DFT results

Cu2FeNiZr8 (space group No. 89)
functional: DFT (LDA)
cell volume V: 209.1 Å³
number of formula units Z: 1

RhSbZr (space group No. 216)
functional: optB88-vdW
unit-cell volume (Z = 4): 253.4 Å³

2H-WTe2 (space group P63/mmc)
functional: BEEF-vdW
unit cell volume (6 atoms): 161.9 Å³

AlGaIn5P7 (space group No. 160)
functional: GFN1-xTB (tight binding)
cell volume V (hexagonal axes, 42 atoms): 1051 Å³

O6V5 (space group No. 12)
functional: DFT-r2SCAN
unit cell volume (Z = 2): 219.8 Å³
volume per atom: 9.990 Å³

ordered Hg0.5Zn0.5O (space group No. 5)
functional: MACE-MPA-0+D3(BJ) (machine-learned potential)
conventional cell volume (8 atoms): 118.6 Å³
volume per atom: 14.82 Å³

Co2SiZn (space group No. 123)
functional: r²SCAN+rVV10
volume of the conventional unit cell (4 atoms): 42.85 Å³

S4SiSr2 (space group No. 11)
functional: r²SCAN+rVV10
conventional cell volume (14 atoms): 337.7 Å³

magnesium germanium arsenide (space group No. 33)
functional: SG4
unit cell volume: 392.5 Å³
number of atoms in the cell: 16

HfRe2 (space group No. 194)
functional: DFT-PBEsol
unit cell volume: 202.3 Å³
number of atoms in the cell: 12

AuLiSb2Sr2 (space group No. 187)
functional: DFT (LDA)
cell volume V: 156.8 Å³
number of formula units Z: 1

orthorhombic iron diselenide
functional: PET-OMAD-S (machine-learned potential)
conventional cell volume: 95.31 Å³
number of atoms in the cell: 6

Hf3O8Ti (space group No. 47)
functional: DFT-PBEsol
unit cell volume: 122.5 Å³
number of formula units Z: 1
volume per atom: 10.21 Å³

Ti3Ga5 (space group Pmmm)
functional: DFT-r2SCAN
unit cell volume (Z = 1): 123.6 Å³

RbSbSr (space group No. 62)
functional: HSE06+D3
unit-cell volume: 469.6 Å³
number of atoms in the cell: 12
volume per atom: 39.13 Å³

Be3Hg2ZnTe6 (space group P3m1)
functional: DFT-r2SCAN
volume of the conventional unit cell: 332.1 Å³
number of formula units Z: 1
volume per atom: 27.68 Å³

ordered Mg0.9375Zn0.0625S (space group No. 229)
functional: DFT-r2SCAN
unit cell volume (64 atoms): 1122 Å³
volume per atom: 17.53 Å³

Rb2S2Se6Zr5 (space group No. 164)
functional: DFT-r2SCAN
volume of the conventional unit cell (15 atoms): 363.3 Å³
volume per atom: 24.22 Å³

AuPt2Y (space group No. 123)
functional: DFT-r2SCAN
volume of the unit cell: 71.28 Å³
number of formula units Z: 1

MoPd (space group Pmma)
functional: DFT-r2SCAN
unit-cell volume: 59.89 Å³
number of formula units Z: 2

LaLuO3 (space group Pnma)
functional: DFT (LDA)
unit-cell volume: 276.7 Å³
number of formula units Z: 4

CdTe4Zn3 (space group No. 115)
functional: DFT (LDA)
unit-cell volume: 234.3 Å³
number of formula units Z: 1
volume per atom: 29.29 Å³

β-cadmium indium selenide (space group No. 82)
functional: DFT-r2SCAN
unit cell volume (14 atoms): 411.5 Å³
volume per atom: 29.40 Å³

CdLi2MgSb2 (space group No. 115)
functional: PBEsol+D3(BJ)
conventional cell volume: 137.2 Å³
number of atoms in the cell: 6
volume per atom: 22.87 Å³

CdGe2O4Zn (space group No. 6)
functional: DFT-r2SCAN
conventional cell volume (8 atoms): 115.2 Å³

AsBiCa2Cd (space group No. 36)
functional: DFT-HSE06
cell volume (Z = 4): 577.2 Å³

tungsten dinitride (space group No. 227)
functional: DFT-r2SCAN
conventional cell volume (Z = 8): 614.9 Å³

Au3Li (space group No. 123)
functional: DFT-PBEsol
cell volume (Z = 1): 63.49 Å³
volume per atom: 15.87 Å³

Ga2Ge3Os3 (space group No. 2)
functional: DFT-r2SCAN
unit cell volume (16 atoms): 244.6 Å³
volume per atom: 15.29 Å³

GaP (space group Cmc21)
functional: DFT (LDA)
volume of the unit cell: 160.5 Å³
number of formula units Z: 4

As2TiZr (space group No. 186)
functional: DFT-r2SCAN
unit cell volume: 151.0 Å³
number of formula units Z: 2

ordered Al0.5Ga0.5N (space group No. 156)
functional: AM05
unit-cell volume (8 atoms): 88.08 Å³